{"formula": "Ga3 Pd2 Zr2", "sg": "C2/m, #12", "xc": "r2SCAN", "unscreened plasma energy of free electrons [eV]": 3.70, "least unscreened plasma energy over polarisations [eV]": 3.05, "lowest plasmon [eV]": 14.58, "plasmonic quality −ε1/ε2 at 633 nm": 0.05, "sunlight absorbed by an opaque piece [%]": 43, "daylight through a 10 nm film [%]": 27}
{"formula": "PdNb4S8", "sg": "P63/mmc", "xc": "r2SCAN", "unscreened plasma energy of free electrons [eV]": 2.03, "least unscreened plasma energy over polarisations [eV]": 1.96, "lowest plasmon [eV]": 21.25, "sunlight absorbed by an opaque piece [%]": 62, "daylight through a 10 nm film [%]": 45, "width of hyperbolic range [eV]": 0.00}
{"formula": "Y2Ni3P", "sg": "Fmmm", "xc": "r2SCAN", "unscreened plasma energy of free electrons [eV]": 2.36, "least unscreened plasma energy over polarisations [eV]": 2.14, "lowest plasmon [eV]": 14.79, "plasmonic quality −ε1/ε2 at 633 nm": 0.44, "sunlight absorbed by an opaque piece [%]": 37, "daylight through a 10 nm film [%]": 26}
{"formula": "C1 S1 Sc4 Se2", "sg": "P2/m, #10", "xc": "r2SCAN", "unscreened plasma energy of free electrons [eV]": 3.11, "least unscreened plasma energy over polarisations [eV]": 2.50, "lowest plasmon [eV]": 18.73, "sunlight absorbed by an opaque piece [%]": 63, "daylight through a 10 nm film [%]": 52, "width of hyperbolic range [eV]": 0.06}
{"formula": "MoPd3Pt3", "sg": "P63/m", "xc": "r2SCAN", "unscreened plasma energy of free electrons [eV]": 2.51, "least unscreened plasma energy over polarisations [eV]": 2.32, "plasmonic quality −ε1/ε2 at 633 nm": 0.38, "sunlight absorbed by an opaque piece [%]": 30, "daylight through a 10 nm film [%]": 13, "width of hyperbolic range [eV]": 0.00}
{"formula": "Ag2 Ca2 Ge1", "sg": "C2/m, #12", "xc": "r2SCAN", "unscreened plasma energy of free electrons [eV]": 3.35, "least unscreened plasma energy over polarisations [eV]": 2.28, "lowest plasmon [eV]": 11.06, "plasmonic quality −ε1/ε2 at 633 nm": 0.12, "sunlight absorbed by an opaque piece [%]": 44, "daylight through a 10 nm film [%]": 34}
{"formula": "Zr3C", "sg": "R-3m", "xc": "r2SCAN", "unscreened plasma energy of free electrons [eV]": 3.53, "lowest plasmon [eV]": 8.70, "sunlight absorbed by an opaque piece [%]": 47, "daylight through a 10 nm film [%]": 39, "width of hyperbolic range [eV]": 0.00, "mean interband ε2 from 800 to 2500 nm": 35}
{"formula": "ZrCoRuSn", "sg": "F-43m", "xc": "r2SCAN", "unscreened plasma energy of free electrons [eV]": 2.99, "sunlight absorbed by an opaque piece [%]": 53, "daylight through a 10 nm film [%]": 22, "mean interband ε2 from 800 to 2500 nm": 17}